Crystal & Space group & Method & Remark & Enthalpy of formation [eV/atom] \\
\hline
BaCo$_{2}$NbN$_{3}$ & P2$_{1}$/m & r2SCAN & - & -0.66 \\
Y2Pt3PdGa2 & P3m1 & MS-B86bl & doubtful: it includes the strain energy of another functional's geometry & -1.06 \\